First-principles data

Q: What does r²SCAN give for Mn16GeC4 [C2/m, No. 12]?
A: The electrons per atom (filled shells, C 2p) is 3.6 and the band centre from the Fermi level (filled shells, C 2p) is -4.89 eV.

Task: estimate the r²SCAN result for Rh2Ni6Mn [C2/m, No. 12].
Answer: shear modulus 92.9 GPa, Young's modulus 240 GPa, Poisson ratio 0.29, density 9.66 g/cm³, hydrostatic bulk modulus 194 GPa and universal anisotropy index 1.1

Q: What does GGA-PBEsol give for SrCa2Te3 [C2/m] (Immm order)?
A: The volume is 32.9 Å³ per atom.

Task: estimate the r2SCAN+rVV10 result for Cd4KAsP2 [R-3m, No. 166].
Answer: electrons per atom (filled shells, K 3p) 6.0, band centre from the valence band top (filled shells, K 3p) -14.33 eV, electrons per atom (filled shells, Cd 4d) 10, band centre from the valence band top (filled shells, Cd 4d) -8.92 eV, electrons per atom (filled shells, As 4s) 1.9 and band centre from the valence band top (filled shells, As 4s) -10.90 eV

Task: estimate the r2SCAN+rVV10 result for Ag5Br6 [C2/m, No. 12].
Answer: states at the Fermi level 0.37 per eV per atom

Task: estimate the DSH result for Ru substituting for Al (Ru_Al) in orthorhombic perovskite AlScO3 (1 in 8).
Answer: calculated widest gap near the Fermi level 4.024 eV, calculated gap between filled and empty levels 4.024 eV, net spin moment of the cell 1 μB and largest spin moment on one atom 0.893 μB

Task: estimate the r²SCAN result for In4PtSc5 [P4/mmm, No. 123] (remark: metallic, and in good metals electrons carry most of the heat).
Answer: bulk over shear modulus 2.15, longitudinal sound speed 4.33 km/s, transverse sound speed 2.32 km/s, mean sound speed 2.59 km/s, Debye temperature 277 K and minimum lattice thermal conductivity 0.65 W/(m K)

Task: estimate the r²SCAN result for CaAsP2 [P-1, No. 2].
Answer: reflectance (450 nm) 39 %, reflectance (550 nm) 37 %, reflectance (633 nm) 37 % and reflectance (650 nm) 37 %

Q: What does r²SCAN give for Al5AuS8 [F-43m, No. 216]?
A: The elastic constant (C11) is 126 GPa, the elastic constant (C12) is 81.8 GPa and the elastic constant (C44) is 54.5 GPa.

In experiments on SnTe (cubic, Fm-3m), the work function is 5.4 eV (298 K).
Q: What does r2SCAN+rVV10 give for CsCl-type SnTe (110) (SnTe termination above SnTe)?
A: The work function is 4.55 eV.

Task: estimate the r²SCAN result for double perovskite YBa2SbO6.
Answer: band gap's slope at 300 K (by thermal expansion) -0.25 meV/K, band gap's zero point shift (by thermal expansion) -69 meV and band gap's shift at 300 K (by thermal expansion) -119 meV

Task: estimate the r2SCAN+rVV10 with HSE06 band edges result for a TaN (10-10) (P-6m2)/AgYTe2 (001) stack (remark: this method failed a lab check: a barrier's change between two metals on one substrate).
Answer: electron barrier 1.24 eV and hole barrier 0.20 eV